- AgAlS1.792Te0.208 (I-42d), random solid solution: r2SCAN+rVV10 formation energy from the elements -0.83 eV atom⁻¹
- Ca2Pt3O8 (R-3m): DFT-HSE06 formation energy from the elements -1.41 eV atom⁻¹